## LiGa2BrCl6 (Fdd2, #43)
r2SCAN+rVV10 results
net magnetic moment: 0.00 μB per formula unit

## β-K2SO4-type Ba2SiO4
r2SCAN results
net magnetic moment: 0.00 μB per formula unit

## MnFe8Ni3 (Pmmm, #47)
HSE06 results
remark: another spin order may be lower
net magnetic moment: 31.50 μB per formula unit

## ScInS3 (Cmc21, #36)
optB86b-vdW results
net magnetic moment: 0.00 μB per formula unit

## LiB20N20 (P2/m, #10)
r2SCAN+D4 results
net magnetic moment: 0.00 μB per formula unit

## Mn4PAs3 (Pm)
r2SCAN results
remark: another spin order may be lower
net magnetic moment: 8.09 μB per formula unit

## V2Cu3Ga8 (I-43d, #220)
r2SCAN results
net magnetic moment: 0.00 μB per formula unit

## Fe6AlGaGe4 (Immm, #71)
HISS results
remark: another spin order may be lower
net magnetic moment: 15.35 μB per formula unit

## Cs2Co4Se3S (Amm2)
GAM results
remark: another spin order may be lower
net magnetic moment: 9.98 μB per formula unit

## hexagonal MnFeGe
r2SCAN results
remark: other calculations of this phase find no net moment
net magnetic moment: 5.88 μB per formula unit

## FeNbTe2 (P21/c, #14)
r2SCAN+rVV10 results
net magnetic moment: 1.99 μB per formula unit

## PuMg3Rh4 (P4/mmm, #123)
r2SCAN results
net magnetic moment: 4.09 μB per formula unit